{"formula": "RhSbSe", "sg": "P2₁3, #198", "case": "Ge_Sb, 1-in-16 replacement", "xc": "DFT (PBEsol)", "calculated widest gap in the density of states around E_F [eV]": 0.645, "calculated energy separation between the highest filled and lowest empty states [eV]": 0.000}